Simulation summary

| compound | space group | method | result |
|---|---|---|---|
| YCo2Cu3 | P6/mmm | r2SCAN meta-GGA | unit-cell volume 255.2 Å³; number of formula units Z 3 |
| rhombohedral Ca2Pd3Sb | R-3m, No. 166 | DFT (PBEsol) | unit-cell volume (hexagonal axes, 18 atoms) 354.3 Å³ |
| cubic PdAg3N | Pm-3m, No. 221 | r²SCAN+rVV10 | unit-cell volume 75.39 Å³; number of atoms in the cell 5 |
| GeC2Si5 | I-4 | HSE06 hybrid DFT | unit-cell volume (16 atoms) 234.1 Å³ |